Calculated properties

Crystal; Symmetry; System; Functional; Remark; Result
LaAgOTe; P4/nmm; missing Te atom, at the defect's most favorable μ limit; r2SCAN with HSE06 band edges; -; formation energy with Fermi level in mid gap 1.86 eV
Rb4CdZnSn2; C2/m; -; SG4; -; elastic Debye temperature 126.4 K
RaZnCm2S5; I4/mcm; -; r²SCAN; -; "energy above hull 24 meV/atom; cohesive energy 4.81 eV/atom; density 7.44 g/cm³; net moment 0.00 μB per formula unit; formation energy with spin-orbit coupling -1.985 eV/atom"
Pt6Si5; P21/m; at 600 K; r²SCAN; "metallic, and in good metals electrons carry most of the heat; by PBEsol, their part is 17 W/(m K) at 300 K; the lattice part leaves out scattering by electrons, so may be too high"; "lattice thermal conductivity within one 100 nm grain (a) 0.98 W/(m K); lattice thermal conductivity within one 100 nm grain (b) 1.0 W/(m K); lattice thermal conductivity within one 100 nm grain (c) 0.95 W/(m K)"
Ba4Rh3ZrO12; R-3m; -; r²SCAN; -; bulk modulus 130 GPa
amorphous Lu-doped HfO2 (13 cation % Lu); -; -; r2SCAN+rVV10; a learned potential made the glass; density 9.52 g/cm³
Sn3As4; C2/m; -; r2SCAN+rVV10; -; states at Fermi level with spin-orbit coupling 0.31 per eV per atom
Pb3SeTe2; P-1; neutral Te interstitial, relative to the pure elements, supercell of 24 atoms; HSE06; doubtful: it includes the strain energy of another functional's geometry; defect formation energy 2.6 eV
ordered HfAuIn0.5Ga0.5; P-4m2; -; r²SCAN; -; volume 21 Å³ per atom
RbRa4F10; I4/mmm; -; HSE06; -; calculated gap of one spin 8.21 eV
Mg7Ag; Fm-3m; -; r²SCAN; -; volume 21 Å³ per atom
VW3S7Te; P3m1; -; r2SCAN+D3(BJ); -; "elastic constant C13 10.40 GPa; elastic constant C33 53.64 GPa; elastic constant C44 15.75 GPa; largest spin moment on one atom 0.949 μB; Poisson's ratio (Hill average) 0.215"
NaPb2BiBr8; P2/m; -; r2SCAN+rVV10; -; "electron density of states mass 3.7 m_e; effective density of conduction states at 300 K 1.8e+20 per cm³; distance to the next conduction band 0.00 eV; hole mass 0.99 m_e; hole density of states mass 1.1 m_e; effective density of valence states at 300 K 2.8e+19 per cm³"
Mg2(BO3)F; Pnma; Li substitutional on Mg, 4c site (0.13, 0.25, 0.57), most favorable growth conditions for this defect; r2SCAN with HSE06 band edges; further charges may be stable; "formation energy with Fermi level at valence band top (charge 0) 0.55 eV; formation energy with Fermi level at valence band top (charge -1) 2.60 eV"
BP; P-6m2; ε_[1-100] = -2%, uniaxial; r2SCAN+rVV10; -; lowest optical phonon at the zone centre (negative if imaginary) 39.23 cm⁻¹
La3As2Te; Immm; -; r2SCAN+rVV10; -; "band centre from the Fermi level (filled shells, As 4p) -2.45 eV; electrons per atom (filled shells, Te 5s) 1.6; band centre from the Fermi level (filled shells, Te 5s) -11.99 eV; electrons per atom (filled shells, Te 5p) 4.4; band centre from the Fermi level (filled shells, Te 5p) -3.76 eV"
CaMg30CrO32; P4/mmm; -; r2SCAN+U; -; "nearest neighbours (Mg–O) 1.99 Å; nearest neighbours (Cr–O) 2.09 Å; nearest neighbours (Ca–O) 2.22 Å"
PdAgZn3; P2_1/m; -; r²SCAN; -; "electrons per atom (filled shells, Pd 4d) 9.6; band centre from the Fermi level (filled shells, Pd 4d) -3.25 eV; electrons per atom (filled shells, Ag 4d) 9.9; band centre from the Fermi level (filled shells, Ag 4d) -5.53 eV; electrons per atom (filled shells, Zn 3d) 10; band centre from the Fermi level (filled shells, Zn 3d) -7.75 eV"
CaZnAs; C2/m; -; r²SCAN; -; distance to the next valence band 0.73 eV
Sr4Zn2Ga; R-3m; -; r²SCAN; -; states at the Fermi level 0.74 per eV per atom
C9H7BrO2; P1; -; r2SCAN+rVV10; -; "hole mass (at 20° from [1−10]) 6.9 m_e; hole mass (at 16° from [110]) 7.5 m_e; hole mass (at 4° from the normal to the ab plane) 38 m_e"
Pt3AgP; C2/m; -; r²SCAN; -; states at the Fermi level 0.32 per eV per atom
MgO; -; pair made of an Al substitutional on Mg and a Li substitutional on Mg; r²SCAN; -; lowest energy found relative to the nearest pair (charge 0, 4.21 Å apart) -0.06 eV
CuTiO2(TeO3); P2_1/c; -; r2SCAN+rVV10; -; "density 5.34 g/cm³; energy above competing phases 62 meV/atom; cohesive energy 5.06 eV/atom"